{"compound": "NiBi₂SnO₆", "space_group": "Cm, No. 8", "method": "MACE-MPA-0 (machine-learned potential)", "remark": "not the ground state", "unit cell volume [Å³]": 283.4, "number of formula units Z": 2}
{"compound": "VCrTe₃", "space_group": "R3̄, No. 148", "method": "PET-OMat-S (machine-learned potential)", "conventional cell volume (hexagonal axes, 30 atoms) [Å³]": 739.7, "volume per atom [Å³]": 24.66}
{"compound": "Ga₃BP₄", "space_group": "R3m, No. 160", "method": "GFN1-xTB (tight binding)", "conventional cell volume (hexagonal axes) [Å³]": 478.9, "number of formula units Z": 3}
{"compound": "GaAl4P5", "space_group": "R3m", "method": "DFT (PBE)", "unit-cell volume (hexagonal axes) [Å³]": 625.9, "number of formula units Z": 3, "volume per atom [Å³]": 20.86}
{"compound": "V₃Ag₄", "space_group": "P6/mmm, No. 191", "method": "DFT (r2SCAN)", "unit cell volume [Å³]": 108.3, "number of atoms in the cell": 7}
{"compound": "Sn5S2Se3", "space_group": "R-3m", "method": "SevenNet-0 (machine-learned potential)", "volume of the unit cell (hexagonal axes, 30 atoms) [Å³]": 799.9}
{"compound": "MnS", "space_group": "P6₃mc, No. 186", "method": "hybrid DFT (HSE06)", "unit-cell volume [Å³]": 88.92, "number of formula units Z": 2}
{"compound": "CaAl2Si2", "space_group": "P-3m1", "method": "DFT (PBEsol)", "unit cell volume [Å³]": 103.5, "number of formula units Z": 1, "volume per atom [Å³]": 20.70}